According to r²SCAN+rVV10, Mg(NH2)2(213) surface (space group I-42d) (remark: may be polar) has a surface energy γ of 0.56 J/m^2.